crystal  symmetry  functional  second-order elastic constant C11 [GPa]  second-order elastic constant C12 [GPa]  second-order elastic constant C13 [GPa]  second-order elastic constant C33 [GPa]  second-order elastic constant C44 [GPa]  second-order elastic constant C66 [GPa]
tetragonal MnZnSn4  I4/mcm  DFT-r2SCAN  84.7  27.4  42.3  96.6  9.0  31.6